Computed values

Formula; Space group; Functional; Result
orthorhombic zirconium orthosilicate; Pmn2₁; rigid-ion Morse (force field); "unit cell volume 127.2 Å³; number of formula units Z 2"
orthorhombic PtY₂Ge; Amm2; PET-OMat-S (machine-learned potential); unit cell volume (Z = 2) 182.3 Å³
rhombohedral Th₂C; R3̄m; r2SCAN+rVV10; "unit cell volume (hexagonal axes) 222.8 Å³; number of formula units Z 3"
cubic Ru₆Hf₂C; Fm3̄m; r2SCAN; unit cell volume (Z = 4) 505.4 Å³
monoclinic V₂NiCuO₇; Cc; r2SCAN+rVV10; unit cell volume (44 atoms) 570.6 Å³
monoclinic Ga₂Sc₄ZnGeS₁₂; P2₁; r2SCAN; unit cell volume (40 atoms) 922.0 Å³
tetragonal ZnPd₂Ni₄Mo; P4̄m2; PBEsol; "unit cell volume (Z = 1) 98.27 Å³; volume per atom 12.28 Å³"
tetragonal HgPb₂SeTe₂; I4/mmm; PBEsol; "unit cell volume (12 atoms) 365.6 Å³; volume per atom 30.47 Å³"
tetragonal SnIn₂MgAs₄; I4̄2m; CHGNet 0.3.0 (machine-learned potential); unit cell volume (16 atoms) 462.6 Å³
tetragonal ZrMgN₂; I4₁/amd; r2SCAN; "unit cell volume 182.6 Å³; number of atoms in the cell 16; volume per atom 11.41 Å³"
Ag2In2TeS3; C2; r2SCAN; "unit cell volume 427.2 Å³; number of formula units Z 2"
hexagonal ZrO; P-62m; r2SCAN+rVV10; "unit cell volume 76.63 Å³; number of formula units Z 3; volume per atom 12.77 Å³"
1T-HfS2; P-3m1; rev-vdW-DF2; "unit cell volume 65.96 Å³; number of atoms in the cell 3"
hexagonal quicklime; P6₃/mmc; LDA; "unit cell volume 52.39 Å³; number of atoms in the cell 4; volume per atom 13.10 Å³"
HfMoSi; P-62m; MACE-MPA-0 (machine-learned potential); unit cell volume (Z = 3) 147.6 Å³
tetragonal Sc₂AgLiTe₄; I4̄; r2SCAN; "unit cell volume (Z = 2) 542.6 Å³; volume per atom 33.92 Å³"
tetragonal cesium tin tribromide; P4/mbm; PET-OMAD-S (machine-learned potential); unit cell volume (10 atoms) 376.5 Å³
delafossite CoPdO₂; -; LAK; "unit cell volume (hexagonal axes) 130.5 Å³; number of formula units Z 3; volume per atom 10.87 Å³"
hexagonal NaK₅Se₃; P6̄2m; SevenNet-0 (machine-learned potential); "unit cell volume (Z = 1) 332.4 Å³; volume per atom 36.93 Å³"
monoclinic Sc₄GeO₈; C2/m; HSE06; "unit cell volume (26 atoms) 310.0 Å³; volume per atom 11.92 Å³"
AsSeCl; P21/m; rVV10; "unit cell volume 151.1 Å³; number of formula units Z 2; volume per atom 25.18 Å³"
rhombohedral K₂CaC₂O₆; R3̄m; rev-vdW-DF2; "unit cell volume (hexagonal axes, 33 atoms) 451.4 Å³; volume per atom 13.68 Å³"
HfGeO4; I41/a; HSE06; unit cell volume (Z = 4) 247.4 Å³
monoclinic SnCoLi₂O₄; P2/m; PBEsol; unit cell volume (Z = 1) 78.42 Å³
rhombohedral ZrSc₂C₂; R3̄m; r2SCAN; unit cell volume (hexagonal axes, Z = 3) 244.0 Å³
CsCl-type PdMg; Pm3̄m; SCAN; unit cell volume (2 atoms) 30.57 Å³
tetragonal ZrCu₄Te₄; I4̄2m; r2SCAN; "unit cell volume 446.8 Å³; number of formula units Z 2"
orthorhombic SbNbO₄; Pnna; PBEsol; "unit cell volume 326.4 Å³; number of formula units Z 4"
tetragonal SnMgAg₂S₄; I4̄; r2SCAN+rVV10; unit cell volume (16 atoms) 376.8 Å³
orthorhombic AlAg₂Ba₆; Fmmm; r2SCAN+rVV10; unit cell volume (Z = 4) 1565 Å³
cubic SnAgLi₂; F4̄3m; LDA; "unit cell volume 261.2 Å³; number of atoms in the cell 16"
Mn(NH3)S; P21/m; r2SCAN+rVV10; "unit cell volume (Z = 2) 158.4 Å³; volume per atom 13.20 Å³"